Simulation summary

With LDA, we obtain for ordered In₀.₂₅Al₀.₇₅P₀.₅Sb₀.₂₅As₀.₂₅ [Cm] (-1% biaxial strain in the (100) plane) a computed smallest direct gap of 0.887 eV.
Calculations on Mg5SeTe4 [I-4m2] with r²SCAN+D3(BJ) yield a computed smallest direct gap of 2.906 eV.